With PET-OMat-S (machine-learned potential), we obtain for Nb2AsP (Imm2, no. 44) a unit-cell volume of 136.1 Å³ and a number of atoms in the cell of 8.
With r²SCAN, we obtain for KB2H7 (Pbca, no. 61) a unit cell volume (Z = 8) of 862.4 Å³.
With r2SCAN+rVV10, we obtain for Tl2TeI6 (P2_1/c, no. 14) a unit cell volume (Z = 2) of 721.3 Å³.
With r2SCAN+U, we obtain for Cu3Co4ZrO12 (Im-3, no. 204) a cell volume V of 353.6 Å³ and a number of atoms in the cell of 40.
Calculations on Na2ZrSe3 (C2/m, no. 12) with r2SCAN+rVV10 yield a unit cell volume of 564.7 Å³ and a number of formula units Z of 4.
Calculations on Sn2CGe (Pmn2_1, no. 31) with DFT-LDA yield a volume of the conventional unit cell (8 atoms) of 163.2 Å³.
With LAK, we obtain for MgCdCr4Se8 (F-43m, no. 216) a cell volume of 1302 Å³, a number of formula units Z of 4 and a volume per atom of 23.25 Å³.
Calculations on In4Ga2Sb3As3 (Cm, no. 8) with PET-MAD-S 1.6 (machine-learned potential) yield a conventional cell volume of 710.2 Å³, a number of formula units Z of 2 and a volume per atom of 29.59 Å³.
With PBE+D3(BJ), we obtain for zinc-blende CdTe (F-43m) a unit cell volume of 279.9 Å³ and a number of atoms in the cell of 8.
Calculations on Zn2Cd2S3Se (Amm2, no. 38) with MACE-MPA-0 (machine-learned potential) yield a cell volume V (16 atoms) of 383.1 Å³ and a volume per atom of 23.94 Å³.
With r²SCAN, we obtain for Mg3CdTe4 (P-43m, no. 215) a volume of the conventional unit cell of 272.6 Å³, a number of atoms in the cell of 8 and a volume per atom of 34.07 Å³.
Calculations on B5C6N5 (Cm, no. 8) with r2SCAN+rVV10 yield a volume of the conventional unit cell (96 atoms) of 848.6 Å³.
With GGA-PBEsol, we obtain for NaCl-type tin monosulfide a unit cell volume of 189.5 Å³ and a number of atoms in the cell of 8.
With r²SCAN, we obtain for ScPt3B (P4mm) a unit cell volume (Z = 1) of 75.05 Å³ and a volume per atom of 15.01 Å³.
Calculations on Ba2HgSb2 (Cmc2_1, no. 36) with r²SCAN yield a unit cell volume (Z = 4) of 767.0 Å³.
With GFN1-xTB (tight binding), we obtain for Pd8Tl (I4/mmm) a volume of the conventional unit cell of 297.4 Å³, a number of atoms in the cell of 18 and a volume per atom of 16.52 Å³.
Calculations on Ti5VCN5 (P3m1, no. 156) with HSE yield a volume of the conventional unit cell of 111.1 Å³ and a number of atoms in the cell of 12.
Calculations on La2ThScNi4 (Pm, no. 6) with r²SCAN yield a volume of the conventional unit cell of 163.2 Å³, a number of formula units Z of 1 and a volume per atom of 20.40 Å³.
With PBE+D3(BJ), we obtain for Sb2SeTe2 (R-3m, no. 166) a conventional cell volume (hexagonal axes) of 887.5 Å³, a number of atoms in the cell of 30 and a volume per atom of 29.58 Å³.
With HSE03, we obtain for Zr5NbB3C2 (C2/m, no. 12) a conventional cell volume (Z = 2) of 320.7 Å³.
With PET-MAD-S 1.6 (machine-learned potential), we obtain for CuAl3 (P6_3/mmc, no. 194) a cell volume V of 122.8 Å³, a number of atoms in the cell of 8 and a volume per atom of 15.36 Å³.
With r²SCAN, we obtain for Ca5Tm10H4O10F16 (P-3m1) a volume of the conventional unit cell (45 atoms) of 566.1 Å³.
With DFT-LDA, we obtain for InGa2PSb2 (P3m1, no. 156) a unit-cell volume (6 atoms) of 161.5 Å³.
Calculations on K2CP2 (C2/m, no. 12) with LAK yield a unit cell volume (Z = 2) of 287.9 Å³ and a volume per atom of 28.79 Å³.
Calculations on strontium titanate (SrTiO3) (I4/m, no. 87) with r²SCAN yield a unit cell volume (40 atoms) of 565.4 Å³ and a volume per atom of 14.13 Å³.
Calculations on CrAgSe4 (P2/m, no. 10) with GGA-PBEsol yield a conventional cell volume of 126.5 Å³ and a number of formula units Z of 1.
With r²SCAN, we obtain for Zr3ZnS (Cmcm) a unit cell volume (Z = 4) of 394.0 Å³.
Calculations on NaNO2 (Imm2) with PBEsol, at 300 K with vibrations, on the crystal relaxed again in that yield a cell volume of 112.2 Å³ and a number of formula units Z of 2.
With r²SCAN, we obtain for CdHg3S4 (I-42m) a unit cell volume of 413.9 Å³ and a number of formula units Z of 2.
With MACE-MPA-0 (machine-learned potential), we obtain for Sc4PtIn3 (P4/mmm) a cell volume V of 172.7 Å³ and a number of formula units Z of 1.
With r²SCAN, we obtain for TiMoCo4 (F-43m, no. 216) a conventional cell volume of 284.7 Å³, a number of atoms in the cell of 24 and a volume per atom of 11.86 Å³.
With GGA-PBEsol, we obtain for Ti4Cr4CN3 (I4mm, no. 107) a volume of the conventional unit cell of 245.8 Å³ and a number of atoms in the cell of 24.